First-principles data

We ran r2SCAN+U on triclinic Fe$_{2}$Bi$_{2}$O$_{7}$ (P1, No. 1) and found that its unit cell volume (22 atoms) is 276.3 Å³.
We ran MACE-MPA-0 (machine-learned potential) on monoclinic lutetium pyrosilicate (Lu$_{2}$Si$_{2}$O$_{7}$) (C2/m, No. 12) and found that its unit cell volume (Z = 2) is 280.1 Å³.